First-principles data

When trigonal AlB$_{3}$N$_{6}$Sc$_{2}$ (P31m, #157) is calculated with HSE06 (remark: doubtful: it includes the strain energy of another functional's geometry), the energy of mixing from AlBN2 and ScBN2 in the P3m1 structure is 15.50 meV/atom.